Computed values

PuO2 in Fm-3m
functional: r2SCAN shifted to the HSE06 gap
absorption threshold for vertical transitions at α = 10 μm⁻¹: 3.41 eV
direct-transition absorption coefficient α(589 nm): 0.00 per μm
ideal PCE at 0.5 μm absorber thickness (direct transitions only): 1.9 %

YB4(100) on a BiCuS2(100) substrate
functional: r2SCAN+rVV10
remark: this method failed a lab check: work of separation
ideal work of separation: 2.26 J/m^2

BaZnCo2F8 in P-1
functional: r2SCAN+U
number of electrons in occupied 2p states per F atom: 5.8
centroid of the occupied F 2p PDOS (E_VBM = 0): -3.53 eV

Zn2Ga3Al in P21/m
functional: DFT (r2SCAN)
V_zz(Al): 0.90 ×10²¹ V/m²
EFG asymmetry parameter η at the Al site: 0.44
abs(C_Q) for Al: 3.18 MHz
frequency of the uppermost Al NQR line: 0.921 MHz

β-MgMoO4, Mn_Mg (site 2 of 2), substituted fraction x = 1/8
functional: hybrid DFT (HSE06)
lattice constant a: 10.35 Å
cell parameter along the b axis: 9.318 Å
cell parameter along the c axis: 7.044 Å
average bond length at the dopant site (6 nearest neighbors): 2.157 Å
change in cell volume per atom: 0.874 %

MnBi(10-10) on a ZrCoBi(110) substrate
functional: r2SCAN+rVV10
minimum atom–atom distance between film and substrate: 2.66 Å
dipole-induced potential shift at the interface: 0.53 eV

La3ScSb5 in P63/mcm
functional: r2SCAN+rVV10
mean atoms-in-molecules (AIM) basin volume for La: 23.1 Å3
mean atoms-in-molecules (AIM) basin volume for Sc: 11.9 Å3
mean atoms-in-molecules (AIM) basin volume for Sb: 35.0 Å3

P63/mmc Tl(10-10) on P4/nmm LaCuOS(001)
functional: r2SCAN+rVV10
minimum atom–atom distance between film and substrate: 2.63 Å
dipole-induced potential shift at the interface: -0.387 eV

Ta3N5 in Cmcm, Mo on Ta's site, site 8f at 0 0.13 0.56
functional: hybrid DFT (HSE06)
emission FWHM at 300 K for hole capture in charge state 0: 0.52 eV

antifluorite Mg2Ge in Fm-3m, -1% biaxial strain in the (111) plane
functional: WC
remark: doubtful: the gap is so narrow that the bands may be crossed or inverted
theoretical minimum direct band gap: 0.982 eV
lab value: unstrained Mg2Ge (antifluorite, Fm-3m): smallest direct gap 1.64 eV (E0 transition at k = 0, tentative assignment, electroreflectance)

RbHg5Br11 in C2/m
functional: r2SCAN+rVV10
m_e*: 0.37 m₀

(10-11)-oriented ErNi4B surface in P6/mmm, terminated by half a layer of Er, with Ni beneath
functional: DFT (r2SCAN)
surface energy γ: 2.24 J/m^2

Sc2VTe4 in Cm
functional: r2SCAN+rVV10
Néel temperature: 25 K
mean-field ordering temperature: 95 K
Weiss temperature: -117 K
bandwidth of spin-wave excitations: 16 meV
largest spin-wave velocity: 9.4 km/s

Ca2InN in Cmcm
functional: r2SCAN + SOC
remark: The undoped crystal's own electrons and holes change the coefficient by 10 μV/K or more up to 10²¹ per cm³ at 300 K, up to 10²¹ at 600 K and up to 10²¹ at 900 K, and the second set's often at heavier doping and lower temperature too. Those values hang on the overlap, and on giving electrons and holes the same relaxation time. r2SCAN can close a real gap. HSE06 gives these bands no gap
undoped electrical conductivity over relaxation time along the a axis at 300 K: 300 ×10¹⁸ per Ω m s
undoped electrical conductivity over relaxation time along the a axis at 600 K: 290 ×10¹⁸ per Ω m s
undoped electrical conductivity over relaxation time along the a axis at 900 K: 280 ×10¹⁸ per Ω m s
b-axis electrical conductivity per relaxation time σ/τ of the undoped material at 300 K: 5.7 ×10¹⁸ per Ω m s
b-axis electrical conductivity per relaxation time σ/τ of the undoped material at 600 K: 5.7 ×10¹⁸ per Ω m s
b-axis electrical conductivity per relaxation time σ/τ of the undoped material at 900 K: 5.9 ×10¹⁸ per Ω m s

RuPtNiAl in F-43m
functional: HSEsol
volume: 13.0 Å³/atom

BaCaMnTe3 in Cmcm, Bi_Te (6-fold site), substituted fraction x = 1/18
functional: hybrid DFT (HSE06)
remark: not the ground state
theoretical maximum gap around the Fermi energy: 1.160 eV
total spin magnetic moment of the cell: 29 Bohr magnetons
maximum atom-resolved spin moment: 4.437 Bohr magnetons